First-principles data

* Ti4Nb3 (space group I4/mmm): DFT (r2SCAN) logarithmic volume derivative of the magnetic moment 1.98